Ru-99 Moessbauer spectrometry of monoclinic La$_{2}$Ru$_{2}$Si$_{2}$C in #12 was studied in DFT-r2SCAN, where its Ru isomer shift δ (vs. Ru metal) equals -0.08 mm/s, its Ru Mössbauer quadrupole coupling constant e²qQ equals -0.22 mm/s, its ruthenium electric field gradient (V$_{zz}$) equals -2.78 ×10²¹ V/m² and its EFG asymmetry parameter η at the Ru site equals 0.38.